Calculated properties

orthorhombic Cu₂NiSiS₄ (space group Fmm2, orthorhombic) was studied in r²SCAN, where its isochoric molar heat capacity at 50 K equals 42.4 J/(mol K), its isochoric molar heat capacity at 100 K equals 94.4 J/(mol K), its isochoric molar heat capacity at 200 K equals 152.0 J/(mol K), its isochoric molar heat capacity at 298 K equals 174.4 J/(mol K), its isochoric molar heat capacity at 600 K equals 192.8 J/(mol K) and its isochoric molar heat capacity at 1000 K equals 196.8 J/(mol K).